First-principles data

r2SCAN+rVV10 gives orthorhombic lithium copper vanadate a cohesive energy of 5.22 eV per atom.
r2SCAN+rVV10 predicts that vacancy-ordered double perovskite cesium hexaiodostannate has a cohesive energy of 2.61 eV per atom.
r2SCAN meta-GGA gives ZnSO4·7H2O in P212121 a cohesive energy of 3.69 eV per atom.